Calculated properties

## Rh3Ni (P63/mmc), at 8 GPa
PBEsol+DMFT results
largest lasting moment of a d shell in the paramagnet: 0.291 μB
largest instantaneous moment of a d shell: 1.298 μB
mass enhancement of the quasiparticles: 1.473

## orthorhombic Sr2Zn3In (Fmmm)
DFT (r2SCAN) results
reflectance (450 nm): 33 %
reflectance (550 nm): 62 %
reflectance (633 nm): 76 %
reflectance (650 nm): 77 %

## Mo(100) [Im-3m]/Ca4As2O(001) [I4/mmm] junction
r²SCAN+rVV10 results
shortest distance across: 2.90 Å
interface dipole: 1.86 eV

## tetragonal LaAcCoAlO6 (P4/nmm)
DFT (r2SCAN) results
formation energy: -3.07 eV per atom

## hexagonal Ba2Mg2Sb2O (P63/mmc)
r²SCAN+rVV10 results
shear modulus: 29.1 GPa
Young's modulus: 71.9 GPa
Poisson ratio: 0.24
density: 4.89 g/cm³
hydrostatic bulk modulus: 45.2 GPa
universal anisotropy index: 0.22

## cubic NbNi5 (F-43m)
r²SCAN with spin–orbit coupling results
spin magnetisation: 0.13 T

## tetragonal TaW4Si10 (I4/mmm)
DFT (r2SCAN) results
theoretical band gap with spin-orbit coupling: 0.00 eV

## triclinic C11H12N2O3S (P-1)
r²SCAN+rVV10 shifted to the HSE06 gap results
refractive index at long wavelengths: 1.79
electronic permittivity: 3.20
refractive index at 589 nm: 1.84
birefringence at long wavelengths: 0.358
birefringence at 589 nm: 0.407
Abbe number: 21